{"compound": "tetragonal NaAgSe", "space_group": "P4/nmm, #129", "method": "PET-MAD-S 1.6 (machine-learned potential)", "volume of the unit cell (Z = 2) [Å³]": 131.6}
{"compound": "tetragonal MgFeGe", "space_group": "P4/nmm, #129", "method": "r2SCAN+rVV10", "cell volume V [Å³]": 95.16, "number of atoms in the cell": 6}
{"compound": "monoclinic Sc8Ni2Au", "space_group": "C2/m, #12", "method": "r²SCAN", "unit cell volume (Z = 2) [Å³]": 457.4}
{"compound": "NaLiPo", "space_group": "P4/nmm", "method": "r2SCAN+rVV10", "unit cell volume [Å³]": 158.7, "number of formula units Z": 2, "volume per atom [Å³]": 26.45}